We ran PBEsol+DMFT on a thin (001)-oriented layer of Ru2Co3 (slab thickness ca. 13 Å, Miller indices {110} in the underlying cubic lattice, Ir substitution at the outermost Ru positions) and found that its electronic specific-heat coefficient γ is 51.00 mJ/(mol K²).

When Mg2Pd3Pt in Cmmm is calculated with r2SCAN, the energy above hull (E_hull) is 28 meV atom⁻¹, the cohesion energy is 4.16 eV/atom, the DOS at EF is 0.42 per eV per atom, the unrenormalised electronic heat capacity coefficient is 5.94 mJ/(mol K²), the calculated density is 10.1 g cm⁻³ and the E_form (SOC) is -0.581 eV/atom.

We ran r²SCAN, harmonic on wurtzite zinc oxide (ZnO) in P6_3mc and found that its r2SCAN ratio of the top to the bottom of the first phonon gap (1 if gapless) is 1.41, its r2SCAN ZPE is 59.2 meV atom⁻¹ and its r2SCAN phonon entropy Sph(298 K) is 44.0 J/(mol K). When it is measured, the standard entropy is 44 J/(mol K) (hexagonal).

When Hf4AuPN2 in P-6m2 is calculated with r2SCAN, the energy above hull (E_hull) is 111 meV atom⁻¹, the cohesion energy is 6.59 eV/atom, the DOS at EF is 0.27 per eV per atom, the unrenormalised electronic heat capacity coefficient is 5.04 mJ/(mol K²), the calculated density is 13.23 g cm⁻³ and the E_form (SOC) is -1.372 eV/atom.